Calculated properties

Within r2SCAN+rVV10, ZrTiS4 (space group C2/m) is found to have a C46 of -18.1 GPa. C₁₆H₁₆N₂O₄ (space group P1̄) was studied in r2SCAN+rVV10, where its C45 equals -2.3 GPa, its C46 equals -1.6 GPa and its C56 equals -0.5 GPa. Sc₈Zr (space group Fmm2) was studied in r2SCAN, where its C44 equals 45.5 GPa, its C55 equals 45.2 GPa and its C66 equals 44.8 GPa. Sr₆IrAu (space group C2/m) was studied in r2SCAN+rVV10, where its C44 equals 7.4 GPa, its C55 equals 15.7 GPa, its C66 equals 7.6 GPa, its C15 equals -6.1 GPa, its C25 equals 2.0 GPa and its C35 equals -3.4 GPa. Within r2SCAN, Sc₆ZnAl₃ (space group P2₁/m) is found to have a C46 of 24.2 GPa. Within r2SCAN, Sc₆P₂S₃ (space group C2/m) is found to have a C44 of 71.8 GPa, a C55 of 73.4 GPa, a C66 of 57.3 GPa, a C15 of -18.7 GPa, a C25 of 18.1 GPa and a C35 of 0.1 GPa. Within r2SCAN, Rb2HgB9Se9 (space group P-1) is found to have a C24 of 3.7 GPa, a C25 of -3.0 GPa, a C26 of -2.4 GPa, a C34 of 7.0 GPa, a C35 of -6.1 GPa and a C36 of -3.8 GPa. Within r2SCAN, CaGeSiO5 (space group C2/c) is found to have a C46 of 31.7 GPa. Within r2SCAN, BaCo₂In₉ (space group P6/mmm) is found to have a C11 of 115 GPa, a C12 of 48.6 GPa, a C13 of 36.2 GPa, a C33 of 104 GPa and a C44 of 40.1 GPa. Within r2SCAN, RhIrO₄ (space group Cmmm) is found to have a C44 of 105 GPa, a C55 of 128 GPa and a C66 of 30.6 GPa. Bi₂Te₃ (space group Pnma) was studied in r2SCAN+rVV10 (remark: elastically unstable), where its C44 equals 15.2 GPa, its C55 equals 20.4 GPa and its C66 equals -1.2 GPa. Within r2SCAN+rVV10, YAlSe₃ (space group Ama2) (remark: elastically unstable) is found to have a C44 of -5.5 GPa, a C55 of 25.4 GPa and a C66 of 11.4 GPa.